crystal & space group & method & E_inv (HSE06, negative for inverted bands) [eV] \\
\hline
NaAgTlGaPo4 & I-4 & HSE06 with spin-orbit coupling & -0.68 \\